When GaIrS (Pmn21) is calculated with r2SCAN meta-GGA, the Kurtz–Perry effective second-harmonic generation coefficient dKP is 138 pm/V, the largest nonlinear optical coefficient d with fundamental and second harmonic polarised in the same direction is 310 pm/V and the Miller coefficient is 0.033 pm/V. When RbLaSi(CN2)4 (I-4) is calculated with r2SCAN meta-GGA, the Kurtz–Perry effective second-harmonic generation coefficient dKP is 0.64 pm/V, the largest nonlinear optical coefficient d with fundamental and second harmonic polarised in the same direction is 0.87 pm/V and the Miller coefficient is 0.072 pm/V. When BaTe3 (P-421m) is calculated with r2SCAN meta-GGA, the Kurtz–Perry effective second-harmonic generation coefficient dKP is 43.7 pm/V, the largest nonlinear optical coefficient d with fundamental and second harmonic polarised in the same direction is 59.7 pm/V and the Miller coefficient is 0.040 pm/V.